Computed values

Nd3NiAlS7 (space group P63) / r2SCAN / gravimetric heat capacity at constant volume (298 K): 0.365 J/g·K